| Crystal | Space group | Theory | Unit-cell volume [Å³] | Number of formula units Z |
|---|---|---|---|---|
| TlScTe3 | P21/c | r2SCAN | 702.2 | 4 |